Simulation summary

RbNbO3 in R3m by HSE06 -> volume of the unit cell (hexagonal axes, 15 atoms) 205.6 Å³
InGa4AlP6 in P3m1, No. 156 by GFN1-xTB (tight binding) -> volume of the unit cell 273.2 Å³, number of formula units Z 1
SnPtS4 in P-3m1, No. 164 by PBE+D3(BJ) -> conventional cell volume (Z = 1) 120.5 Å³
BaYFe2O5 in Pmma, No. 51 by HSE06 -> unit cell volume (18 atoms) 232.9 Å³, volume per atom 12.94 Å³
CuAlI4 in I-4 by N12 (remark: doubtful: it relaxed to a cell whose proportions differ from the given one's by over 8%) -> unit-cell volume 487.8 Å³, number of atoms in the cell 12
LaTaO4 in P-4m2 by MACE-MPA-0 (machine-learned potential) -> unit-cell volume (6 atoms) 75.77 Å³, volume per atom 12.63 Å³
ZrNi2Si2 in I4/mmm, No. 139 by PBE -> unit cell volume 138.4 Å³, number of formula units Z 2
wurtzite GaN in P63mc by PBEsol -> volume of the conventional unit cell 45.44 Å³, number of formula units Z 2
RbAuSeS2 in C2/c, No. 15 by PBEsol -> unit cell volume 538.2 Å³, number of atoms in the cell 20
Ag2InGaS4 in I-4, No. 82 by r2SCAN -> volume of the conventional unit cell 368.7 Å³, number of atoms in the cell 16
ZnBe3ReN5 in P2_1, No. 4 by r²SCAN+rVV10 -> unit cell volume (20 atoms) 189.2 Å³, volume per atom 9.460 Å³
TiNb2CrN4 in R3m, No. 160 by HSE12s (remark: doubtful) -> unit-cell volume (hexagonal axes, 24 atoms) 234.7 Å³
CsCl-type MnNi by PBE -> cell volume 24.89 Å³, number of formula units Z 1
Rb3TlO3 in P-1, No. 2 by PBE -> cell volume V (Z = 2) 341.5 Å³
rubidium iodide (RbI) in R3m, No. 160 by r²SCAN+D3(BJ)-ATM -> volume of the conventional unit cell (hexagonal axes) 593.7 Å³, number of atoms in the cell 12
Fe2Pd4SeS3 in Cm, No. 8 by r²SCAN+rVV10 -> unit cell volume 289.7 Å³, number of atoms in the cell 20
Hg2ZnTe2Cl2 in I2_12_12_1, No. 24 by PBE -> volume of the unit cell (Z = 4) 919.0 Å³, volume per atom 32.82 Å³
cadmium(II) telluride (CdTe) in Cm, No. 8 by r²SCAN0 -> volume of the unit cell (12 atoms) 417.6 Å³, volume per atom 34.80 Å³
RbCrTeO6 in P312, No. 149 by PET-OMat-S (machine-learned potential) -> volume of the unit cell 148.7 Å³, number of atoms in the cell 9
CdPb3S3Se in R3m, No. 160 by HSE06 -> unit cell volume (hexagonal axes) 798.8 Å³, number of atoms in the cell 24
Ni3Pt6InSn2Sb6 in Cmcm, No. 63 by r2SCAN -> unit cell volume (72 atoms) 1487 Å³, volume per atom 20.65 Å³
BaAu2AgZn2 in C2/m, No. 12 by r2SCAN -> volume of the unit cell 264.9 Å³, number of formula units Z 2
Al3P2Sb in I-4m2, No. 119 by PBEsol -> volume of the unit cell 277.4 Å³, number of formula units Z 2
CaMgPd2Si2 in P-3m1, No. 164 by PET-OMAD-S (machine-learned potential) -> unit cell volume 106.7 Å³, number of formula units Z 1